When VCrC2 (#166) is calculated with r2SCAN meta-GGA, the tensile modulus is 490 GPa, the Poisson's ratio ν is 0.21, the density is 5.93 g/cc, the incompressibility K is 283 GPa, the universal anisotropic index is 0.04 and the ratio of bulk to shear moduli (K/G) is 1.40.